Simulation summary

When the rubidium platinum carbide Rb2PtC2 (P-3m1) is calculated with optB88-vdW, the volume of the conventional unit cell is 132.7 Å³ and the number of atoms in the cell is 5. When Ba2TeCl3 (P-1) is calculated with r²SCAN+rVV10, the volume of the conventional unit cell (12 atoms) is 403.4 Å³. When Hg2SnSiAs4 (Aem2) is calculated with DFT-PBEsol, the volume of the conventional unit cell (32 atoms) is 839.4 Å³ and the volume per atom is 26.23 Å³. When Ca2IrCuC (P4/mmm) is calculated with vdW-DF-cx, the volume of the conventional unit cell (5 atoms) is 95.19 Å³. We ran PBE+U on Rb2V2OF10 (P2/c) and found that its volume of the conventional unit cell is 553.5 Å³ and its number of atoms in the cell is 30. When MgHgSi2As4 (I-4) is calculated with PET-OMat-S (machine-learned potential), the volume of the conventional unit cell (16 atoms) is 392.0 Å³. When MgPbGeO4 (Pmc21) is calculated with DFT-PBEsol, the volume of the conventional unit cell is 180.5 Å³ and the number of atoms in the cell is 14. When the potassium barium gadolinium selenide KBa2GdSe4 (I4/mmm) is calculated with r²SCAN+rVV10, the volume of the conventional unit cell is 522.6 Å³ and the number of formula units Z is 2. We ran RPBE on TiHfCN (P4/mmm) and found that its volume of the conventional unit cell (4 atoms) is 45.67 Å³. When the tantalum niobium carbide TaNbC (P3m1) is calculated with DFT-PBEsol, the volume of the conventional unit cell is 41.12 Å³ and the number of formula units Z is 1. We ran DFT-r2SCAN on the zirconium nickel silicide ZrNi2Si6 (Immm) and found that its volume of the conventional unit cell (Z = 2) is 265.6 Å³. We ran DFT-r2SCAN on intermetallic BaSr (I41/amd) and found that its volume of the conventional unit cell is 957.5 Å³ and its number of formula units Z is 8. When the titanium boride Ti3B4 (Immm) is calculated with PET-OMAD-S (machine-learned potential), the volume of the conventional unit cell (Z = 2) is 133.2 Å³. We ran DFT-HSE06 on LaSbSiO6 (P-6c2) and found that its volume of the conventional unit cell is 225.7 Å³, its number of formula units Z is 2 and its volume per atom is 12.54 Å³. We ran DFT-PBEsol on intermetallic Mn2FeCo5 (C2/m) and found that its volume of the conventional unit cell (16 atoms) is 174.8 Å³. We ran r²SCAN+rVV10 on the barium platinum antimonide BaPt2Sb2 (P4/nmm) and found that its volume of the conventional unit cell (10 atoms) is 239.7 Å³. We ran DFT-PBEsol on SnGeO3 (R3m) and found that its volume of the conventional unit cell (hexagonal axes, 15 atoms) is 171.7 Å³. When NaCl-type hafnium carbide is calculated with DFT-PBE, the volume of the conventional unit cell (8 atoms) is 100.4 Å³ and the volume per atom is 12.54 Å³. We ran DFT-PBE on rock-salt hafnium nitride (Fm-3m) and found that its volume of the conventional unit cell (8 atoms) is 94.47 Å³. We ran DFT-r2SCAN on intermetallic Ni5Pt6 (P1) and found that its volume of the conventional unit cell is 148.5 Å³ and its number of atoms in the cell is 11. We ran r²SCAN+U on TiWF6 (P-1) and found that its volume of the conventional unit cell (Z = 1) is 110.9 Å³. When rutile germania (P42/mnm) is calculated with PET-OMAD-S+D3(BJ) (machine-learned potential), the volume of the conventional unit cell (6 atoms) is 55.80 Å³. When AgAuCuVTe4 (P222) is calculated with r²SCAN+SOC, the volume of the conventional unit cell is 234.9 Å³ and the number of atoms in the cell is 8. We ran r²SCAN+rVV10 on CuAl2SiTe6 (R-3m) and found that its volume of the conventional unit cell (hexagonal axes) is 775.8 Å³ and its number of formula units Z is 3.